Computed values

At the DFT (r2SCAN) level, Lu7Nb8CrC16 (P-1) shows a unit cell volume (Z = 1) of 393.0 Å³ and a volume per atom of 12.28 Å³.

According to MACE-MPA-0 (machine-learned potential), AsBaNbO6 (P312, no. 149) has a unit cell volume (Z = 1) of 138.3 Å³.

According to DFT (PBEsol), La2Ir5PtCd (Cm) has a unit cell volume of 341.3 Å³ and a number of formula units Z of 2.

At the PET-OMAD-S (machine-learned potential) level, rocksalt OV shows a unit cell volume of 70.09 Å³, a number of formula units Z of 4 and a volume per atom of 8.761 Å³.

At the HSEsol level, CeOs4P12 (Im-3, no. 204) shows a unit cell volume (34 atoms) of 513.7 Å³.

According to DFT (PBEsol), HgPb4S4Te (I4/m, no. 87) has a unit cell volume of 523.6 Å³, a number of formula units Z of 2 and a volume per atom of 26.18 Å³.

According to DFT (PBEsol), Pd8Ag5Au (C2/m) has a unit cell volume (Z = 2) of 430.8 Å³.

According to SevenNet-0 (machine-learned potential), BaMg2N2 (P-3m1, no. 164) has a unit cell volume (Z = 1) of 80.75 Å³.